Simulation summary

Crystal, Space group, Theory, Result
B20-type MnGe, -, r²SCAN, shear modulus 57 GPa; Young's modulus of elasticity 138 GPa
monoclinic Mg8Pd2In, C2/m, r²SCAN, shear modulus 26.3 GPa; Young's modulus of elasticity 67.8 GPa; Poisson's ratio 0.29; density 3.98 g/cm3; inverse volume compressibility 51.9 GPa; A^U 0.92
rhombohedral RhPt2Ge3, R-3c, r²SCAN, shear modulus 53.1 GPa; Young's modulus of elasticity 144 GPa; Poisson's ratio 0.36; density 11.8 g/cm3; inverse volume compressibility 169 GPa; A^U 2.3
YWO4, C2, r²SCAN+U, shear modulus 75.4 GPa; Young's modulus of elasticity 196 GPa; Poisson's ratio 0.30; density 7.63 g/cm3; inverse volume compressibility 161 GPa; A^U 0.19